First-principles data

* Ba2Mg3AgSn4 in P-4m2, No. 115: r²SCAN D(E_F) with spin-orbit interaction 0.33 per eV per atom
* YOs2Si2 in I4/mmm, No. 139: r²SCAN D(E_F) with spin-orbit interaction 0.53 per eV per atom, atomisation energy per atom including spin-orbit effects 6.56 eV/atom
* IrPdZn5 in P4/mmm, No. 123: r²SCAN D(E_F) with spin-orbit interaction 0.32 per eV per atom
* SnAs in I4mm, No. 107: r2SCAN+rVV10 D(E_F) with spin-orbit interaction 0.26 per eV per atom